{"compound": "VP4", "space_group": "C2/c", "system": "(001) surface, ending in 2 P over V", "method": "r2SCAN meta-GGA", "unoccupied surface-state depth (E_c − E_ss) [eV]": 0.17, "isotropic surface stress f (tensile positive) [N/m]": 1.0}
{"compound": "Sr2BN2Cl", "space_group": "Pnma, orthorhombic", "system": "(100)-oriented surface, top layer Cl, then Sr", "method": "r2SCAN meta-GGA", "unoccupied surface-state depth (E_c − E_ss) [eV]": 0.19, "isotropic surface stress f (tensile positive) [N/m]": 1.0}